crystal	space group	theory	result
ordered Hg0.2Cd0.8O	C2/m	r²SCAN	interband part of Im ε(ω) at a photon energy of 3 eV 4.0; interband part of Im ε(ω) at a photon energy of 5 eV 4.7
Ti2Mn2CoIrGe2	P-4m2	r²SCAN	interband part of Im ε(ω) at a photon energy of 3 eV 33; interband part of Im ε(ω) at a photon energy of 5 eV 12
tantalum trisulfide	C2/m	r2SCAN+rVV10	interband part of Im ε(ω) at a photon energy of 3 eV 7.2; interband part of Im ε(ω) at a photon energy of 5 eV 11
CuPt3Sr2	R-3m	r²SCAN	interband part of Im ε(ω) at a photon energy of 0.5 eV 26; interband part of Im ε(ω) at a photon energy of 0.75 eV 24; interband part of Im ε(ω) at a photon energy of 1 eV 31; interband part of Im ε(ω) at a photon energy of 1.25 eV 30; interband part of Im ε(ω) at a photon energy of 1.5 eV 23; interband part of Im ε(ω) at a photon energy of 2 eV 21
Sc4AlC2Bi	P-6m2	r²SCAN	interband part of Im ε(ω) at a photon energy of 3 eV 8.3; interband part of Im ε(ω) at a photon energy of 5 eV 7.8
CuCa6N	C2/m	r2SCAN+rVV10	interband part of Im ε(ω) at a photon energy of 0.5 eV 55; interband part of Im ε(ω) at a photon energy of 0.75 eV 35; interband part of Im ε(ω) at a photon energy of 1 eV 18; interband part of Im ε(ω) at a photon energy of 1.25 eV 13; interband part of Im ε(ω) at a photon energy of 1.5 eV 7.6; interband part of Im ε(ω) at a photon energy of 2 eV 4.7
Ni9Fe2Mo	P4/mmm	r²SCAN	interband part of Im ε(ω) at a photon energy of 3 eV 20; interband part of Im ε(ω) at a photon energy of 5 eV 5.9
Y2Ni5Zn12	R-3m	r²SCAN	interband part of Im ε(ω) at a photon energy of 0.5 eV 123; interband part of Im ε(ω) at a photon energy of 0.75 eV 75; interband part of Im ε(ω) at a photon energy of 1 eV 47; interband part of Im ε(ω) at a photon energy of 1.25 eV 31; interband part of Im ε(ω) at a photon energy of 1.5 eV 22; interband part of Im ε(ω) at a photon energy of 2 eV 14
IrRh2Mn	I4/mmm	r²SCAN	interband part of Im ε(ω) at a photon energy of 0.5 eV 123; interband part of Im ε(ω) at a photon energy of 0.75 eV 92; interband part of Im ε(ω) at a photon energy of 1 eV 63; interband part of Im ε(ω) at a photon energy of 1.25 eV 54; interband part of Im ε(ω) at a photon energy of 1.5 eV 48; interband part of Im ε(ω) at a photon energy of 2 eV 43
CuZn7	P-6m2	r²SCAN	interband part of Im ε(ω) at a photon energy of 3 eV 18; interband part of Im ε(ω) at a photon energy of 5 eV 3.4
Sn2In5Ca4	P2/m	r²SCAN	interband part of Im ε(ω) at a photon energy of 3 eV 11; interband part of Im ε(ω) at a photon energy of 5 eV 4.7
half-Heusler AuLiSb	-	r²SCAN	interband part of Im ε(ω) at a photon energy of 0.5 eV 11; interband part of Im ε(ω) at a photon energy of 0.75 eV 11; interband part of Im ε(ω) at a photon energy of 1 eV 17; interband part of Im ε(ω) at a photon energy of 1.25 eV 6.6; interband part of Im ε(ω) at a photon energy of 1.5 eV 3.7; interband part of Im ε(ω) at a photon energy of 2 eV 1.5